{"compound": "Sr3FeWMoO9", "space_group": "P4mm", "system": "wavelength: 555, thickness: 200", "method": "r2SCAN", "redness (a*)": 20, "CIELAB b*": 23, "C* (CIE L*C*h)": 30, "planar-surface αs [%]": 63, "visible light transmission (VLT) at 200 nm film thickness [%]": 4, "photon-energy span of the hyperbolic band [eV]": 0.38}